tetragonal Na₂PH in I4mm, tetragonal; MS2; conventional cell volume 157.2 Å³; number of formula units Z 2; volume per atom 19.65 Å³
Pt2SSe in P-4m2; TM; conventional cell volume 79.21 Å³; number of formula units Z 1
orthorhombic Rh₄CuNi₃Al₄ in Amm2, orthorhombic; PBEsol; conventional cell volume (24 atoms) 358.5 Å³; volume per atom 14.94 Å³
tetragonal CaZrO₃ in P4mm, tetragonal; AM05; conventional cell volume 70.62 Å³; number of atoms in the cell 5
tetragonal HoAu₂ in I4/mmm, tetragonal; rev-vdW-DF2; conventional cell volume 122.4 Å³; number of formula units Z 2
triclinic Mg₃ZnSi₄N₈ in P1, triclinic; PET-MAD-S 1.6 (machine-learned potential); conventional cell volume 168.5 Å³; number of atoms in the cell 16; volume per atom 10.53 Å³
rhombohedral PtRu in R3̄m, rhombohedral; PET-OMat-S (machine-learned potential); conventional cell volume (hexagonal axes, Z = 3) 87.84 Å³; volume per atom 14.64 Å³
rhombohedral Co₃NiSi₄ in R3, rhombohedral; PBEsol; conventional cell volume (hexagonal axes) 255.8 Å³; number of atoms in the cell 24
cubic Lu₆Os₆Ga₁₇ in Fm3̄m, cubic; r²SCAN; conventional cell volume (Z = 4) 2021 Å³; volume per atom 17.42 Å³
tetragonal AgNi₂AlO₄ in I4̄2m, tetragonal; SevenNet-l3i5 (machine-learned potential); conventional cell volume 201.3 Å³; number of formula units Z 2; volume per atom 12.58 Å³
hcp Cu in P63/mmc; EAM (force field); conventional cell volume 23.95 Å³; number of atoms in the cell 2; volume per atom 11.98 Å³
trigonal Tl₃InCl₆ in P3̄, trigonal; HSEsol; conventional cell volume (Z = 1) 355.8 Å³